Task: estimate the PBEsol result for LaCo2Ga5 (Immm, #71).
Answer: unit cell volume 262.9 Å³, number of formula units Z 2 and volume per atom 16.43 Å³

Q: What does MACE-MPA-0 (machine-learned potential) give for Li5Cd4 (P-3m1, #164)?
A: The unit cell volume (Z = 1) is 170.3 Å³ and the volume per atom is 18.92 Å³.

Q: What does LDA give for CuScGaC2 (P-4m2, #115)?
A: The unit cell volume is 63.67 Å³ and the number of formula units Z is 1.

Task: estimate the r²SCAN+rVV10 result for KYGeSe4 (P21).
Answer: unit cell volume (14 atoms) 392.7 Å³

Q: What does r²SCAN give for BaCd2(AsO4)2 (R-3, #148)?
A: The unit cell volume (hexagonal axes) is 548.0 Å³, the number of formula units Z is 3 and the volume per atom is 14.05 Å³.

Task: estimate the r²SCAN result for Sc6MgIr5 (Immm, #71).
Answer: unit cell volume (Z = 2) 411.1 Å³

Q: What does revPBE give for Al2Ru (P-3m1, #164)?
A: The unit cell volume is 45.55 Å³, the number of formula units Z is 1 and the volume per atom is 15.18 Å³.

Q: What does PBEsol give for Zr6ZnSn (Pm-3, #200)?
A: The unit cell volume (Z = 1) is 166.5 Å³ and the volume per atom is 20.81 Å³.

Task: estimate the AM05 result for Rb2N2F (C2/m, #12).
Answer: unit cell volume 213.5 Å³, number of formula units Z 2 and volume per atom 21.35 Å³

Task: estimate the r²SCAN result for Na2MnSe2 (Ibam, #72).
Answer: unit cell volume 479.8 Å³ and number of formula units Z 4

Task: estimate the PET-MAD-S 1.6 (machine-learned potential) result for Li6TePo2 (Immm, #71).
Answer: unit cell volume 438.7 Å³, number of atoms in the cell 18 and volume per atom 24.37 Å³

Q: What does N12 give for In5GaAs2Sb4 (Cm)?
A: The unit cell volume is 755.0 Å³ and the number of formula units Z is 2.

Task: estimate the PET-OMat-S (machine-learned potential) result for K2PuCl6 (C2/m, #12).
Answer: unit cell volume 610.2 Å³ and number of formula units Z 2

Task: estimate the r²SCAN result for Mo12Al3Si (Pmmm, #47).
Answer: unit cell volume 239.8 Å³ and number of atoms in the cell 16

Q: What does MACE-MPA-0+D3(BJ) (machine-learned potential) give for As2OSe2 (C2/m, #12)?
A: The unit cell volume is 446.0 Å³ and the number of formula units Z is 4.

Q: What does PBEsol+D3 give for caesium cyanide (CsCN) (R3m, #160)?
A: The unit cell volume (hexagonal axes) is 210.4 Å³, the number of atoms in the cell is 9 and the volume per atom is 23.38 Å³.

Q: What does PBE give for GeSi2O6 (C2, #5)?
A: The unit cell volume is 245.7 Å³, the number of formula units Z is 2 and the volume per atom is 13.65 Å³.

Q: What does r²SCAN give for Cs2TlCl3 (Immm, #71)?
A: The unit cell volume (Z = 2) is 472.7 Å³ and the volume per atom is 39.39 Å³.

Task: estimate the PET-OMat-S (machine-learned potential) result for TiMn2O6 (P-31m, #162) (remark: not the ground state).
Answer: unit cell volume 88.86 Å³ and number of formula units Z 1

Q: What does PBEsol give for CoNi2Al3 (P-3m1, #164)?
A: The unit cell volume (Z = 1) is 69.55 Å³.

Q: What does HSE06 give for LuScTa2O8 (I-4m2, #119)?
A: The unit cell volume is 326.6 Å³, the number of atoms in the cell is 24 and the volume per atom is 13.61 Å³.

Task: estimate the r²SCAN+rVV10 result for La6Ge2BiSe3 (C2/m, #12).
Answer: unit cell volume (Z = 2) 734.4 Å³ and volume per atom 30.60 Å³

Q: What does r²SCAN+rVV10 give for CuTe2I (P2_1/c, #14)?
A: The unit cell volume is 501.4 Å³ and the number of atoms in the cell is 16.

Q: What does SevenNet-l3i5 (machine-learned potential) give for Ga6AlSb7 (R3, #146)?
A: The unit cell volume (hexagonal axes, Z = 3) is 1241 Å³.

Task: estimate the PET-MAD-S 1.6 (machine-learned potential) result for CsRbNa2SeS (C2, #5).
Answer: unit cell volume (24 atoms) 733.6 Å³

Task: estimate the r²SCAN result for YGa2Sb (P4/mmm).
Answer: unit cell volume 87.84 Å³ and number of atoms in the cell 4

Task: estimate the PET-OMat-S (machine-learned potential) result for K2FeRuO6 (R3m, #160).
Answer: unit cell volume (hexagonal axes, Z = 3) 445.5 Å³

Task: estimate the r²SCAN result for CaMoO3 (Pnma).
Answer: unit cell volume 236.8 Å³ and number of formula units Z 4

Task: estimate the r²SCAN result for Al4N3P (Amm2, #38).
Answer: unit cell volume (16 atoms) 201.7 Å³ and volume per atom 12.61 Å³

Task: estimate the PBEsol result for NiAs-type BiNi.
Answer: unit cell volume 75.41 Å³ and number of atoms in the cell 4

Task: estimate the r²SCAN+rVV10 result for Na3PuTi2Te6 (C2/m, #12).
Answer: unit cell volume 685.9 Å³ and number of formula units Z 2

Task: estimate the r²SCAN result for GaAl2N2P (I-4m2, #119).
Answer: unit cell volume (Z = 2) 163.1 Å³